Simulation summary

Compound, Space group, Theory, Remark, Result
willemite-type Zn₂GeO₄, -, r²SCAN, -, magnetic moment 0.00 μB per formula unit
TiMoN₂, "P3m1, no. 156", AM05, -, M_tot per f.u. 0.00 μB
Li₂CuPtO₄, "P2/m, no. 10", r²SCAN, -, magnetic moment 0.00 μB per formula unit
LiYS₂, "Cmmm, no. 65", HSE, -, magnetic moment 0.00 μB/formula unit
K₂SnTeO₆, "R3, no. 146", HSE, -, net moment 0.00 μB/formula unit
cubic Co₂NbSn, -, r²SCAN, -, net magnetic moment 2.99 μB/formula unit
cubic perovskite SrCrO₃, "Pm3̄m, no. 221", GGA-PBEsol, -, M_tot per f.u. 0.00 μB
Sr3CrSe5, P63/mcm, r²SCAN, -, total magnetic moment 0.00 μB per formula unit
Y₂VCu₃, "R3̄m, no. 166", HSE, another spin order may be lower, magnetic moment 4.20 μB per formula unit
TaCoGa, P-62m, r²SCAN, -, M_tot per f.u. 1.0 μB
Li₂Fe₃F₈, "P1̄, no. 2", HSE, -, magnetic moment 4.00 μB/formula unit
Ca₃Co₂Al₄Si₇, "P3̄m1, no. 164", r²SCAN, -, total magnetic moment 0.00 μB per formula unit